Simulation summary

When Ti3Pt2Ga2 [C2/m] is calculated with r²SCAN, the mean Bader charge (Ti) is 1.33 e, the mean Bader charge (Pt) is -1.64 e and the mean Bader charge (Ga) is -0.35 e.